Calculated properties

Ba₂AgO₂Cl₂ in I4/mmm by DFT-r2SCAN => VLT (10 nm film) 83 %, bandwidth of hyperbolic dispersion 1.07 eV, ⟨ε_2^inter⟩ (800–2500 nm) 0.06
Pt₂Cu₃Zn in Cmmm by DFT-r2SCAN => density of states at the Fermi level 0.30 per eV per atom
YPaV₂O₈ in I4̄m2 by DFT-r2SCAN => average electron effective mass 3.90 m0
LiAu in F-43m by DFT-HSE06 => volume 25.8 A^3/atom
Mo₉Se₁₁ in Cmcm by DFT-r2SCAN (remark: has imaginary modes) => wavenumber of the most imaginary phonon mode -79 cm-1, ω_max 305 cm-1
chalcopyrite copper aluminum selenide in I4̄2d, selenium vacancy (V_Se) by DD-RSH-CAM => E(+2/0) - E_VBM 0.94 eV, E_CBM - E(+2/0) 2.10 eV, acceptor ionization energy (0/−1) 1.99 eV, E_CBM - E(0/−1) 1.05 eV, E(−1/−2) - E_VBM 2.72 eV, E_CBM - E(−1/−2) 0.32 eV
MnGaAl3 in R-3m by DFT-r2SCAN => bulk modulus B 83 GPa
Ca₃(BO₃)P in P6₃/mmc, T = 600 K by DFT-r2SCAN => lattice contribution to the thermal conductivity along a within one grain of size 100 nm 1.6 W/m·K, lattice thermal conductivity κ_L of an individual 100 nm crystallite along the b axis 1.6 W/m·K, lattice thermal conductivity along the c axis within a single 100 nm grain 1.5 W/m·K
full-Heusler TiRu₂Ge(110) slab, 6.4 Å thick layer by DFT-HSE06 => calculated bandgap 0.00 eV
VW2CN2 in P-6m2, Zr substituting for W, 1 in 8 by DFT-r2SCAN => near-Fermi-level density of states (DOS, window half-width ≈ 0.4 eV) 0.214 states/eV per atom
antiperovskite Fe3RhN in Pm-3m by DFT-r2SCAN => density of states at the Fermi level 0.61 per eV per atom
orthorhombic caesium lead bromide in Pnma by r²SCAN+rVV10 => conduction-band effective mass along c 0.32 m0, m_e* along a 0.35 m0, electron effective mass along b 0.59 m0
HfSe₂ (0001) (P3̄m1)/MgF₂ (110) (P4₂/mnm) by r²SCAN+rVV10 => interfacial work of separation 0.24 J/m2, shortest distance across the interface 2.98 Å, interface dipole 0.02 eV
Ta2B in I4/mcm, (100) surface, ending in half a plane of B over Ta by DFT-r2SCAN => half the trace of the surface stress tensor (tensile positive) 2.4 N/m
CoNi2Cu in P4/mmm by WC (remark: doubtful: it includes the strain energy of another functional's geometry) => E_form 0.01 eV per atom
beta-aluminium trifluoride, interstitial hydrogen (Hᵢ), defect formation energy minimized over growth conditions by r²SCAN with HSE06 band edges => defect formation energy at mid-gap 2.08 eV
Mg₂ZnO₃ in I4/mmm, (100) plane strained biaxially by -1% by HSE06@PBE => calculated bandgap 4.44 eV
Co₂NiAl₃ in P4/mmm by DFT-PBEsol => cell length a 2.812 Å, cell length c 8.674 Å, density 6.236 g/cm³, mean nearest-neighbour distance 2.452 Å
CaGaSn in P3m1 by DFT-r2SCAN => real part of the dielectric function at 633 nm 2.4, ε″(633 nm) 17
Ti₃Au in I4/mmm, in the unit cell of Ti₃Cu by DFT-HSE06 => calculated bandgap 0.00 eV; vs lab value: unstrained Ti3Au (A15, Pm-3n): band gap = 0 eV (a metal, no gap)
BaAgBi in P6₃/mmc, CB electrons by r²SCAN+SOC (remark: The undoped crystal's own electrons and holes change the coefficient by 10 μV/K or more up to 10¹⁹ per cm³ at 300 K, up to 10²⁰ at 600 K and up to 10²⁰ at 900 K, and the second set's often at heavier doping and lower temperature too. Those values hang on the overlap, and on giving electrons and holes the same relaxation time. r2SCAN can close a real gap) => 900 K Seebeck coefficient when doped to 1e+18 carriers per cubic centimeter -55 uV/K, 900 K Seebeck coefficient when doped to 1e+19 carriers per cubic centimeter -70 uV/K, 900 K Seebeck coefficient when doped to 1e+20 carriers per cubic centimeter -158 uV/K, 900 K Seebeck coefficient when doped to 1e+21 carriers per cubic centimeter -106 uV/K
double perovskite Sr₂InTaO₆ by r²SCAN+SOC => spin-splitting energy ΔE (VB) 0.00 meV, linear-in-k valence-band spin-splitting parameter 0.00 eV Å, conduction-electron spin splitting 0.00 meV, coefficient α of the linear-in-k spin splitting in the conduction band 0.00 eV Å
NaBaAlS₃ in Pnma, T = 300 K by DFT-r2SCAN => median phonon mean free path for heat conduction 8.0 nm, median velocity of the phonons responsible for heat conduction 2.1 km s⁻¹, median relaxation time τ of the heat carriers 3.5 ps
hexagonal gallium monotelluride in P6₃/mmc, neutral tellurium vacancy (V_Te) by r²SCAN+rVV10 => change in net magnetic moment per vacancy 0.00 Bohr magnetons
Cs3Sr2USe6 in C2/m by DFT-HSE06 => calculated minimum direct band gap 2.37 eV
BaCuSn2 in Cmcm by DFT (LDA) => density 7.15 g/cm³, formation energy with respect to competing phases -5 meV atom⁻¹, D(E_F) 0.45 per eV per atom
SrPt₂Si in P6₂22 by DFT-r2SCAN => bulk modulus B 120 GPa
Ra₃UO₆ in P2₁/c by DFT-r2SCAN => average partial charge on radium by Bader partitioning 1.62 e, average partial charge on uranium by Bader partitioning 2.93 e, average partial charge on oxygen by Bader partitioning -1.30 e
Mg4SnGe in R-3m, electrons by HSE06+SOC => 600 K Seebeck coefficient when doped to 1e+18 carriers per cubic centimeter -89 uV/K, 600 K Seebeck coefficient when doped to 1e+19 carriers per cubic centimeter -207 uV/K, 600 K Seebeck coefficient when doped to 1e+20 carriers per cubic centimeter -194 uV/K, 600 K Seebeck coefficient when doped to 1e+21 carriers per cubic centimeter -80 uV/K
MgSc₂Ni in P4/mmm by PBEsol+DMFT => maximum PM-phase persistent d-shell moment 0.072 Bohr magnetons, highest instantaneous on-site magnetic moment of the d electrons 1.015 Bohr magnetons, quasiparticle mass renormalization 1.094
Sc₂Mg₃Ag₂Au in P4̄m2 by DFT-r2SCAN => CIELAB lightness 76, CIE a* 1, CIELAB b* (+ yellow, − blue) 4, colour coordinate C* (CIELAB) 4
TaFeSi in Cmcm by DFT-r2SCAN => resistivity × MFP, worst axis 24.1 ×10⁻¹⁶ Ω m²